DFT results

crystal	symmetry	system	functional	remark	result
hexagonal LaPtTl	P-62m, hexagonal	-	r2SCAN meta-GGA	-	calculated VBM–CBM gap 0.00 eV
hexagonal Y4Sc3Mg	P-6m2, hexagonal	-	DFT (PBEsol)	-	shear modulus 17 GPa; modulus of elasticity in tension 46 GPa
monoclinic LiLaSnTe3	P21/m, monoclinic	-	r²SCAN+rVV10	-	5s orbital population per Te atom (occupied states) 1.7; mean energy of the filled tellurium 5s states measured from the valence band edge -10.93 eV; 5p orbital population per Te atom (occupied states) 4.6; mean energy of the filled tellurium 5p states measured from the valence band edge -2.38 eV
Ca2SnBiO6	R3	-	r2SCAN meta-GGA	-	electronic density of states near the Fermi level (within about 0.2 eV) 0.254 states/eV per atom
rhombohedral MgAl10O16	R3m, rhombohedral	-	r2SCAN meta-GGA	-	11 component of the elastic stiffness tensor in Voigt notation 414 GPa; 12 component of the elastic stiffness tensor in Voigt notation 130 GPa; 13 component of the elastic stiffness tensor in Voigt notation 101 GPa; 33 component of the elastic stiffness tensor in Voigt notation 385 GPa; 44 component of the elastic stiffness tensor in Voigt notation 88.9 GPa; 14 component of the elastic stiffness tensor in Voigt notation -39.1 GPa
bilayer with BiTeCl on top of WSTe	-	-	r²SCAN+rVV10	unreliable, as it has next to no gap	binding energy between the layers 13.8 meV Å⁻²; interfacial distance 3.55 Å; interfacial dipole shift 0.748 eV
monoclinic Cs2Pm2ZrS6	C2/m, monoclinic	-	r²SCAN+rVV10	-	V/N 30.9 Å³/atom
gahnite (ZnAl2O4)	-	electron transport	r²SCAN + spin-orbit coupling	-	maximum PF/τ at 300 K 2.5 ×10¹⁰ W/(m K² s); maximum PF/τ at 600 K 7.0 ×10¹⁰ W/(m K² s); maximum PF/τ at 900 K 13 ×10¹⁰ W/(m K² s)